Q: What does r2SCAN give for Zr4C2BiSb [P-6m2]?
A: The interband ε2 (3 eV) is 12 and the interband ε2 (5 eV) is 11.

Task: estimate the r2SCAN result for Ca2 Ga3 Ni1 [No. 8].
Answer: interband ε2 (0.5 eV) 64, interband ε2 (0.75 eV) 44, interband ε2 (1 eV) 37, interband ε2 (1.25 eV) 18, interband ε2 (1.5 eV) 21 and interband ε2 (2 eV) 20

Task: estimate the r²SCAN+rVV10 result for LiY2Te3 [Immm].
Answer: interband ε2 (0.5 eV) 1.1, interband ε2 (0.75 eV) 0.67, interband ε2 (1 eV) 2.8, interband ε2 (1.25 eV) 1.6, interband ε2 (1.5 eV) 0.92 and interband ε2 (2 eV) 0.98

Q: What does r2SCAN give for half-Heusler TiIrSn?
A: The interband ε2 (3 eV) is 9.4 and the interband ε2 (5 eV) is 10.

Q: What does r2SCAN give for La2 N4 Sr3 [No. 12]?
A: The interband ε2 (3 eV) is 4.9 and the interband ε2 (5 eV) is 5.1.

Q: What does r2SCAN give for CoNi3Si2 [Ibam]?
A: The interband ε2 (0.5 eV) is 20, the interband ε2 (0.75 eV) is 21, the interband ε2 (1 eV) is 23, the interband ε2 (1.25 eV) is 37, the interband ε2 (1.5 eV) is 30 and the interband ε2 (2 eV) is 23.

Q: What does r2SCAN give for ZrTa5Ru6 [P2/m]?
A: The interband ε2 (3 eV) is 25 and the interband ε2 (5 eV) is 15.

Q: What does r2SCAN give for Co1 Pt5 Zn4 [No. 123]?
A: The interband ε2 (3 eV) is 12 and the interband ε2 (5 eV) is 6.4.